DFT results

compound & experiment & method & remark & valence band offset (film relative to the substrate) [eV] & conduction band offset (film relative to the substrate) [eV] \\
\hline
Pm-3m potassium zinc fluoride (110)/Amm2 barium titanate (010) stack, coincidence cell 2 & - & r2SCAN+rVV10 with HSE06 band edges & - & -1.67 & 1.20 \\
C2/m calcium orthovanadate (201)/I-42d copper gallium diselenide (103) stack & - & r2SCAN+rVV10 with HSE06 band edges & - & -3.59 & 0.0473 \\
P4/nmm tin monoxide (001)/I4$_{1}$/a silver pertechnetate (001) stack & - & r2SCAN+rVV10 with HSE06 band edges & - & 1.96 & -0.316 \\
P-4m2 CdZnTe$_{2}$(112) [zincblende (110)]/I-42d silver indium telluride (110) stack, coincidence cell 2 & - & r2SCAN+rVV10 with HSE06 band edges & not checked against measurements & -0.18 & 0.56 \\
Pnma calcium zirconate (100)/Fd-3m lanthanum zirconate (110) stack & - & r2SCAN+rVV10 with HSE06 band edges & - & -0.64 & -0.55 \\
Fm-3m magnesium oxide (100)/P4/nmm tin monoxide (001) stack & - & r2SCAN+rVV10 with HSE06 band edges & - & -2.32 & 4.13 \\
Immm Sr$_{2}$PdO$_{3}$(001)/P2$_{1}$/m PbTi$_{3}$O$_{7}$(100) stack & - & r2SCAN+rVV10 with HSE06 band edges & - & 1.39 & 0.13 \\
P4$_{1}$2$_{1}$2 silica(101)/Fd-3m silicon(111) stack & the interface of Si with SiO2: conduction band offset = 3.13 eV (SiO2's edge is the higher); the interface of SiO2 with Si: valence band offset = 4.43 eV (Si's edge is the higher, (100) face, ultrathin oxide, 850 C wet oxidation, XPS) & r2SCAN+rVV10 with HSE06 band edges & - & -3.91 & 2.53 \\
P6$_{3}$mc aluminum nitride (0001)A/P-3m1 SrMg$_{2}$N$_{2}$(0001) stack & - & r2SCAN+rVV10 with HSE06 band edges & - & -1.85 & 0.847 \\
I4$_{1}$/amd gadolinium vanadate (100)/P4$_{2}$/nmc zirconia(101) stack & - & r2SCAN+rVV10 with HSE06 band edges & 4f levels left out & 0.06 & -1.17 \\
P6$_{3}$/mmc molybdenum disulfide (0001)/Fm-3m hafnium oxide (111) stack & the interface of HfO2 with MoS2: conduction band offset = 1.52 eV (HfO2's edge is the higher, monolayer MoS2) & r2SCAN+rVV10 with HSE06 band edges & - & 2.23 & -1.76 \\
R-3 calcium stannate (0001)/P4$_{2}$/m La$_{2}$Pd$_{2}$O$_{5}$(110) stack & - & r2SCAN+rVV10 with HSE06 band edges & - & -2.47 & -0.528 \\